First-principles data

* Ba1 La1 Mg1 Sr1 Te4 (P2/m): GGA-PBEsol cell volume 268.8 Å³, number of formula units Z 1, volume per atom 33.59 Å³
* Au2 Hg1 Si1 Te4 (I-42m): GGA-PBE volume of the conventional unit cell 510.2 Å³, number of atoms in the cell 16
* Co5 Ir1 Ti2 V4 (Imm2): r²SCAN volume of the conventional unit cell (24 atoms) 307.3 Å³
* Au1 Mn1 S4 Zr1 (Imma): GGA-PBEsol unit-cell volume 540.1 Å³, number of atoms in the cell 28, volume per atom 19.29 Å³